First-principles data

crystal & symmetry & method & result \\
\hline
H$_{4}$Pb$_{2}$CuO$_{4}$Br$_{2}$ & P4mm & SevenNet-0 (machine-learned potential) & unit cell volume 213.6 Å³; number of formula units Z 1; volume per atom 16.43 Å³ \\
La2MnCoGe2 & P-4m2 & SevenNet-l3i5 (machine-learned potential) & volume of the unit cell (6 atoms) 127.2 Å³ \\
ScY2LuO6 & P3m1 & HSE06 & cell volume (10 atoms) 126.8 Å³ \\
ordered ZnSe$_{0.8}$S$_{0.2}$ & R3m & r2SCAN+rVV10 & conventional cell volume (hexagonal axes, 30 atoms) 655.5 Å³ \\
Pt3Ag2Cu & P-3m1 & PBEsol & unit cell volume 89.30 Å³; number of formula units Z 1 \\
HfNF & P21/c & r²SCAN & unit cell volume (12 atoms) 148.0 Å³ \\
Ti$_{2}$CAs & P6$_{3}$/mmc & LAK & cell volume V 108.5 Å³; number of formula units Z 2 \\
YHfIr$_{2}$ & P4/mmm & SevenNet-l3i5 (machine-learned potential) & unit cell volume (4 atoms) 76.76 Å³; volume per atom 19.19 Å³ \\
MgAlInHfO$_{6}$ & R3 & r2SCAN+rVV10 & volume of the conventional unit cell (hexagonal axes) 326.9 Å³; number of formula units Z 3 \\
VMoP$_{2}$ & P$\bar{3}$m1 & r²SCAN & cell volume V (4 atoms) 55.25 Å³ \\
ZrCuPb & P6$_{3}$/mmc & PW91 & cell volume V 120.3 Å³; number of atoms in the cell 6; volume per atom 20.05 Å³ \\
TaPtCu$_{2}$ & Pmmn & r²SCAN & cell volume V 112.5 Å³; number of formula units Z 2; volume per atom 14.06 Å³ \\